First-principles data

According to r2SCAN, LaIrSnH₂ (space group P6₃/mmc) has a magnetic moment of 0.06 μB/atom.
According to r2SCAN, NiCu₃Zn₂ (space group Pmmm) has a magnetic moment of 0.00 μB/atom.
At the r2SCAN+U level, TiNbF₆ (space group I4/mmm) shows a magnetic moment of 0.38 μB/atom.
At the r2SCAN+U+rVV10 level, Li₄MnI₆F (space group F4̄3m) shows a magnetic moment of 0.33 μB/atom.
At the PBEsol level, UFeGa (space group P6̄2m) shows a magnetic moment of 0.13 μB/atom.
According to r2SCAN, TiTa₃Hg (space group P4/nmm) has a magnetic moment of 0.00 μB/atom.
At the BEEF-vdW level, NpRh₂Ge₂ (space group I4/mmm) (remark: doubtful: the cell isn't fully relaxed) shows a magnetic moment of 0.87 μB/atom.
According to r2SCAN, TiMnCoGa (space group Pmmm) has a magnetic moment of 0.00 μB/atom.